Simulation summary

HfTi4Se8Te2 (space group P-3m1), neutral Ti interstitial, 45-atom cell; HSE06+D3(BJ); density of states within about 0.4 eV of the Fermi level: 0.289 states/eV per atom
RbKAuP (space group Amm2), Ge substituting for P (6-fold site), 1 in 8; DFT (PBEsol); net spin moment of the cell: 1 μB; largest spin moment on one atom: 0.198 μB
monoclinic RbBeP (space group C2/m); r2SCAN with spin–orbit coupling; valence spin splitting: 0.00 meV; valence spin splitting coefficient α: 0.00 eV Å; conduction spin splitting: 0.00 meV; conduction spin splitting coefficient α: 0.00 eV Å
hexagonal Ca3AlP3 (space group P63/m), vanadium substituting for Al; derived from HSE06, and from the study of a defect (r2SCAN, against HSE06's band edges); distance of V's acceptor level from the nearer band edge: 0.37 eV